At the r2SCAN level, Ti4Mo2In3C3 (C2/c) shows a cell volume V of 705.6 Å³ and a number of atoms in the cell of 48. According to HSE06, W3N2 (R-3m) has a cell volume V (hexagonal axes) of 167.2 Å³ and a number of atoms in the cell of 15. According to r2SCAN, Mg3MnAu12 (P4/mmm) has a cell volume V (Z = 1) of 275.8 Å³. According to r2SCAN, Ga2SrO4 (Fd-3m) has a cell volume V (56 atoms) of 702.8 Å³ and a volume per atom of 12.55 Å³. According to rev-vdW-DF2, Ga3Ru2 (I4/mmm) has a cell volume V of 139.7 Å³ and a number of formula units Z of 2. At the PET-OMat-S (machine-learned potential) level, SnAg4In (C2/m) shows a cell volume V (Z = 2) of 240.9 Å³. According to LDA, SiTeBr2 (C2/m) has a cell volume V (Z = 4) of 424.0 Å³ and a volume per atom of 26.50 Å³. According to PET-MAD-S 1.6 (machine-learned potential), BiHgSrK (F-43m) has a cell volume V of 559.7 Å³ and a number of formula units Z of 4. At the PBE level, SiGeO4 (P63) shows a cell volume V (12 atoms) of 204.2 Å³. According to optB88-vdW, CdI2-type SiS2 has a cell volume V of 56.48 Å³ and a number of formula units Z of 1. At the r2SCAN+rVV10 level, Cs3Pb2I5Br2 (I4/mmm) shows a cell volume V of 1185 Å³ and a number of atoms in the cell of 24. According to r2SCAN, SmTaO4 (P2/c) has a cell volume V (12 atoms) of 154.1 Å³.